Fe4O5 (space group Cmcm) | PBE+D3 (remark: D3 may have made this false; in its own antiferromagnetic order) | total magnetic moment per formula unit: 0.00 μB
C49 HfSi2 (space group Cmcm) | r²SCAN+rVV10 | total spin moment: 0.00 μB per formula unit